Simulation summary

| formula | symmetry | functional | result |
|---|---|---|---|
| sodium tin bromide Na$_{2}$SnBr$_{6}$ | P-31m, No. 162 | r2SCAN+rVV10 | bulk modulus 12 GPa |
| Ag$_{2}$ZrTeO$_{6}$ | R-3, No. 148 | r²SCAN | static dielectric constant 21.8 |